Simulation summary

Task: estimate the r2SCAN result for AgMnOSe [P4/nmm].
Answer: magnetic moment 0.00 μB per atom

Task: estimate the r2SCAN result for GeK$_6$PbSe$_6$ [Cm].
Answer: electron effective mass 0.58 electron masses